Computed values

Task: estimate the a learned potential, which relaxed it where DFT didn't result for KTlPb2S3 (P21/m).
Answer: MLIP equilibrium volume V0 28.21 Å³ per atom, ΔEf (MLIP-only relaxation) -0.612 eV atom⁻¹ and E_hull (ML potential only, no DFT relaxation) 28 meV per atom

Task: estimate the a learned potential, which relaxed it where DFT didn't result for orthorhombic potassium sodium oxide (KNaO) (Fddd).
Answer: MLIP equilibrium volume V0 17.78 Å³ per atom, ΔEf (MLIP-only relaxation) -1.253 eV atom⁻¹ and E_hull (ML potential only, no DFT relaxation) 58 meV per atom

Task: estimate the a learned potential, which relaxed it where DFT didn't result for monoclinic LiSrBO3 (C2/c).
Answer: MLIP equilibrium volume V0 10.85 Å³ per atom, ΔEf (MLIP-only relaxation) -2.927 eV atom⁻¹ and E_hull (ML potential only, no DFT relaxation) 45 meV per atom

Q: What does a learned potential, which relaxed it where DFT didn't give for Na6Mn5Te6Se2 (C2)?
A: The MLIP equilibrium volume V0 is 30.21 Å³ per atom, the ΔEf (MLIP-only relaxation) is -0.858 eV atom⁻¹ and the E_hull (ML potential only, no DFT relaxation) is 61 meV per atom.

Task: estimate the a learned potential, which relaxed it where DFT didn't result for tetragonal SrTeIF (P4/nmm).
Answer: MLIP equilibrium volume V0 28.56 Å³ per atom, ΔEf (MLIP-only relaxation) -2.321 eV atom⁻¹ and E_hull (ML potential only, no DFT relaxation) 50 meV per atom

Task: estimate the a learned potential, which relaxed it where DFT didn't result for rhombohedral AgTe3I (R3).
Answer: MLIP equilibrium volume V0 41.26 Å³ per atom, ΔEf (MLIP-only relaxation) 0.065 eV atom⁻¹ and E_hull (ML potential only, no DFT relaxation) 192 meV per atom

Q: What does a learned potential, which relaxed it where DFT didn't give for orthorhombic Lu2PtCS2 (Immm)?
A: The MLIP equilibrium volume V0 is 17.09 Å³ per atom, the ΔEf (MLIP-only relaxation) is -1.263 eV atom⁻¹ and the E_hull (ML potential only, no DFT relaxation) is 394 meV per atom.

Q: What does a learned potential, which relaxed it where DFT didn't give for monoclinic calcium nickel germanide (Ca3NiGe) (C2/m)?
A: The MLIP equilibrium volume V0 is 26.43 Å³ per atom, the ΔEf (MLIP-only relaxation) is -0.350 eV atom⁻¹ and the E_hull (ML potential only, no DFT relaxation) is 83 meV per atom.

Q: What does the learned potential PET-OMATPES, at its own relaxed structure and not DFT's give for hexagonal Eu-Co-Ir compound Eu2Co3Ir (P6_3/mmc)?
A: The MLIP equilibrium volume V0 is 16.83 Å³ per atom, the ΔEf (MLIP-only relaxation) is -0.082 eV atom⁻¹ and the E_hull (ML potential only, no DFT relaxation) is 168 meV per atom.

Q: What does a learned potential, which relaxed it where DFT didn't give for orthorhombic sodium lithium telluride (Na2LiTe3) (Cmcm)?
A: The MLIP equilibrium volume V0 is 29.44 Å³ per atom, the ΔEf (MLIP-only relaxation) is -0.793 eV atom⁻¹ and the E_hull (ML potential only, no DFT relaxation) is 90 meV per atom.

Q: What does a learned potential, which relaxed it where DFT didn't give for tetragonal LiBa2S2Br2 (I4/mmm)?
A: The MLIP equilibrium volume V0 is 27.06 Å³ per atom, the ΔEf (MLIP-only relaxation) is -2.025 eV atom⁻¹ and the E_hull (ML potential only, no DFT relaxation) is 134 meV per atom.

Task: estimate the a learned potential, which relaxed it where DFT didn't result for Ba3MoO6 (R-3).
Answer: MLIP equilibrium volume V0 18.03 Å³ per atom, ΔEf (MLIP-only relaxation) -2.762 eV atom⁻¹ and E_hull (ML potential only, no DFT relaxation) 78 meV per atom